Calculated properties

1. Pb$_{2}$CdS$_{2}$Se [#156]: DFT-PBEsol unit-cell volume 146.9 Å³, number of atoms in the cell 6
2. BaFeZnF$_{6}$ (barium iron zinc fluoride) [#149]: rMS-RPBEl unit-cell volume 150.2 Å³, number of atoms in the cell 9, volume per atom 16.68 Å³